Computed values

Q: What does DFT-r2SCAN give for CoRhPt6 [P4/mmm]?
A: The colour CIELAB (L*) is 88, the colour CIELAB (a*) is 0.00, the colour CIELAB (b*) is 1 and the colour CIELAB (C*) is 1.

Task: estimate the DFT-r2SCAN result for Y3CuAl3Ge2 [P-62m].
Answer: colour CIELAB (L*) 77, colour CIELAB (a*) 5, colour CIELAB (b*) -2 and colour CIELAB (C*) 5

Q: What does DFT-r2SCAN give for LaCu₂Ag [Cmcm, no. 63]?
A: The colour CIELAB (L*) is 79, the colour CIELAB (a*) is 5, the colour CIELAB (b*) is 7 and the colour CIELAB (C*) is 8.

Q: What does DFT-r2SCAN give for Ti₄NiRh [P4/mmm, no. 123]?
A: The colour CIELAB (L*) is 82, the colour CIELAB (a*) is -3, the colour CIELAB (b*) is 8 and the colour CIELAB (C*) is 8.

Q: What does DFT-r2SCAN give for Co6AlSi [P4/mmm]?
A: The colour CIELAB (L*) is 84, the colour CIELAB (a*) is -3, the colour CIELAB (b*) is 14 and the colour CIELAB (C*) is 15.

Q: What does DFT-r2SCAN give for La₂Pd₄CuSn₃ [P4̄m2, no. 115]?
A: The colour CIELAB (L*) is 76, the colour CIELAB (a*) is -6, the colour CIELAB (b*) is 11 and the colour CIELAB (C*) is 12.

Q: What does DFT-r2SCAN give for Sc₄PdPt₅ [C2/m, no. 12]?
A: The colour CIELAB (L*) is 77, the colour CIELAB (a*) is -2, the colour CIELAB (b*) is 3 and the colour CIELAB (C*) is 4.

Task: estimate the DFT-r2SCAN result for Sr₂CoAsN [P4/mmm, no. 123].
Answer: colour CIELAB (L*) 64, colour CIELAB (a*) -1, colour CIELAB (b*) -6 and colour CIELAB (C*) 7